First-principles data

Sc3Ni6Ga2 in Im-3m / r2SCAN meta-GGA / ωp 2.17 eV / rms band velocity at the Fermi level 2.12 ×10⁵ m/s / ρλ 24.3 ×10⁻¹⁶ Ω m²
(S8)3(AsI3) in R3m / r²SCAN+rVV10 / magnitude of the I quadrupole coupling constant 1442 MHz / highest ν_NQR(I) 433 MHz
BaSm2CoO5 in Immm / r²SCAN+U / 5p orbital population per Ba atom (occupied states) 5.9 / Ba 5p-band center vs. VBM (occupied states) -12.33 eV / 5d orbital population per Sm atom (occupied states) 1.3 / Sm 5d-band center vs. VBM (occupied states) -3.22 eV / 3d orbital population per Co atom (occupied states) 7.2 / Co 3d-band center vs. VBM (occupied states) -2.87 eV
monoclinic magnesium metavanadate (001) grown on trigonal tellurium(10-10) / r²SCAN+rVV10 / work of separation 0.27 J m-2 / shortest interatomic distance across the interface 3.19 angstrom / dipole potential step across the interface 0.08 eV
Ca2PdSn6 in Amm2 / r2SCAN meta-GGA / shear modulus μ 24.8 GPa / E 63.5 GPa / Poisson ratio (ν) 0.28 / density 6.14 g/cm3 / B 48.1 GPa / A^U 0.28
HgAl2Se4 in Fd-3m, holes / HSE06 with spin–orbit coupling / S (900 K, doping 1e+18 cm⁻³) 733 uV/K / S (900 K, doping 1e+19 cm⁻³) 537 uV/K / S (900 K, doping 1e+20 cm⁻³) 340 uV/K / S (900 K, doping 1e+21 cm⁻³) 148 uV/K
In3GaAlP5 in Cm / DFT (PBEsol) (remark: doubtful) / average ε∞ 10.47 / n∞ (orientational average) 3.236
SrTi2O5 in Cmcm / HSE06 hybrid DFT / ε∞ 4.71 / optical refractive index 2.17 / birefringence δ 0.053 / reflectance R (hν < Eg) 0.136 / electronic polarizability 12.9 Å³ per formula unit
Au4ZnGa2 in R-3m / r2SCAN meta-GGA / Bader volume averaged over Au sites 21.5 Å^3 / Bader volume averaged over Zn sites 11.0 Å^3 / Bader volume averaged over Ga sites 12.5 Å^3
tetragonal hafnium oxide (100) grown on trigonal strontium metaantimonate (10-12) / r²SCAN+rVV10 / work of separation 1.99 J m-2 / shortest interatomic distance across the interface 1.95 angstrom / dipole potential step across the interface -0.53 eV
Pb(PF6)Br in P1 / r2SCAN meta-GGA / E_f -2.47 eV per atom
La2ZnCu in Amm2 / PET-OMat-S (machine-learned potential) / softest optical mode frequency at q = 0 (negative if unstable) 67.86 cm^-1
La2Pt3Al9 in C2/c / r2SCAN meta-GGA / bulk modulus B 117 GPa
Rb2In2As2O7 in P-3m1 / r2SCAN meta-GGA / E_f -1.63 eV per atom
Ba12Pt5Ag in C2/m / r²SCAN+rVV10 / elastic constant C46 -1.9 GPa
ThRu2SiC in Cmcm / r2SCAN meta-GGA / ħω_p (intraband, unscreened) 3.07 eV / minimum Drude plasma frequency over polarization directions 2.52 eV / lowest plasmon energy 17.09 eV / opaque-surface solar absorptance α_sol 47 % / visible light transmittance of a 10 nm film 23 % / spectral width of the indefinite-permittivity range 0.00 eV